Calculated properties

When Al (P6/mmm) is calculated with DFT (PBEsol), the lowest q = 0 optical phonon frequency ν_opt (minus sign if imaginary) is -78.37 1/cm.

When copper selenophosphate (Cu3PSe4) (#215) (-0.5% biaxial strain in the (001) plane) is calculated with DFT (PBEsol), the lowest q = 0 optical phonon frequency ν_opt (minus sign if imaginary) is 57.11 1/cm.

We ran hybrid DFT (HSE06) on Ga2S2Se (#9) (-3% biaxial strain in the (001) plane) and found that its lowest q = 0 optical phonon frequency ν_opt (minus sign if imaginary) is 64.82 1/cm.

We ran DFT (PBEsol) on BeCdHgTe3 (#156) and found that its lowest q = 0 optical phonon frequency ν_opt (minus sign if imaginary) is 23.06 1/cm, its Tr(κL)/3 at 300 K is 1.869 W/m·K, its κL (⊥ c, 300 K) is 1.977 W/m·K and its lattice thermal conductivity κL along c at 300 K is 1.653 W/m·K.

When Sc2Te (P63/mmc) is calculated with DFT (PBEsol), the lowest q = 0 optical phonon frequency ν_opt (minus sign if imaginary) is 52.75 1/cm.

When Zr3HfZn4 (#123) is calculated with DFT (PBEsol), the lowest q = 0 optical phonon frequency ν_opt (minus sign if imaginary) is 70.02 1/cm.

We ran DFT (PBEsol) on barium zincate (BaZnO2) (#63) and found that its lowest q = 0 optical phonon frequency ν_opt (minus sign if imaginary) is 71.14 1/cm, its Tr(κL)/3 at 300 K is 4.280 W/m·K and its κl,avg (300 K, no isotope scattering) is 4.303 W/m·K.

When Sr2Zn2O2SeTe (P3m1) is calculated with DFT (r2SCAN), the lowest q = 0 optical phonon frequency ν_opt (minus sign if imaginary) is 47.78 1/cm, the Tr(κL)/3 at 300 K is 4.213 W/m·K, the κL (⊥ c, 300 K) is 5.267 W/m·K, the lattice thermal conductivity κL along c at 300 K is 2.105 W/m·K and the κl,avg (300 K, no isotope scattering) is 4.281 W/m·K.

We ran hybrid DFT (HSE06) on TlAsTe2 (#160) and found that its lowest q = 0 optical phonon frequency ν_opt (minus sign if imaginary) is 38.20 1/cm.

When SrNiF6 (#166) (at 12 GPa) is calculated with DFT (r2SCAN), the lowest q = 0 optical phonon frequency ν_opt (minus sign if imaginary) is -104.6 1/cm.

We ran DFT (PBEsol) on Sc3HfAl2C2 (#156) and found that its lowest q = 0 optical phonon frequency ν_opt (minus sign if imaginary) is 59.93 1/cm.

When CsCdAs (#129) is calculated with DFT (PBEsol), the lowest q = 0 optical phonon frequency ν_opt (minus sign if imaginary) is 49.67 1/cm.

We ran DFT (PBEsol) on SrAg5 (#191) and found that its lowest q = 0 optical phonon frequency ν_opt (minus sign if imaginary) is 49.88 1/cm.

We ran DFT (r2SCAN) on KInO2 (#194) and found that its lowest q = 0 optical phonon frequency ν_opt (minus sign if imaginary) is 54.09 1/cm, its average ε∞ is 3.602, its long-wavelength index of refraction (isotropic average) is 1.898 and its extraordinary minus ordinary refractive index is -0.164.

When CsSnO6I (#149) is calculated with hybrid DFT (HSE06), the lowest q = 0 optical phonon frequency ν_opt (minus sign if imaginary) is 50.95 1/cm.

We ran hybrid DFT (HSE06) on W2Co3Al (Cmmm) (-1.2% biaxial strain in the (001) plane) and found that its lowest q = 0 optical phonon frequency ν_opt (minus sign if imaginary) is -28.66 1/cm.

When Mg2ZnSSe2 (#156) is calculated with DFT (PBEsol), the lowest q = 0 optical phonon frequency ν_opt (minus sign if imaginary) is 29.73 1/cm.

When Hg5SSeTe3 (#160) (-1% uniaxial strain along [0001]) is calculated with DFT (r2SCAN), the lowest q = 0 optical phonon frequency ν_opt (minus sign if imaginary) is 12.36 1/cm.

We ran DFT (r2SCAN) on V6Pd2CuAu (#38) (-2% uniaxial strain along [001]) and found that its lowest q = 0 optical phonon frequency ν_opt (minus sign if imaginary) is 69.16 1/cm.

We ran DFT (PBEsol) on CuAgCoBr4 (I-4) (+1.5% uniaxial strain along [110]) and found that its lowest q = 0 optical phonon frequency ν_opt (minus sign if imaginary) is 35.40 1/cm.

We ran DFT (r2SCAN) on MgInAlO4 (Imma) and found that its lowest q = 0 optical phonon frequency ν_opt (minus sign if imaginary) is 109.2 1/cm.

We ran DFT (r2SCAN) on Nb2Pt (#140) and found that its lowest q = 0 optical phonon frequency ν_opt (minus sign if imaginary) is 89.40 1/cm.

When SrHg2Ge2 (#139) is calculated with rev-vdW-DF2, the lowest q = 0 optical phonon frequency ν_opt (minus sign if imaginary) is -28.83 1/cm.

When B5N2PAs2 (R3m) is calculated with PET-OMAD-S (machine-learned potential), the lowest q = 0 optical phonon frequency ν_opt (minus sign if imaginary) is 101.5 1/cm.